Q: What does the study of a defect (r2SCAN, along one configuration coordinate) give for a Na substitutional on Be (NaBe) in LiBe2InTe4 [No. 82]?
A: The room-temperature width of the acceptor's emission band is 0.18 eV.